Computed values

crystal & theory & remark & theoretical E$_g$(slab) [eV] \\
\hline
amorphous SiO2/largely crystalline HfO2 with an oxide layer of 75% Ti and 25% C & r2SCAN with HSE06's opening & a learned potential made the glass & 4.372 \\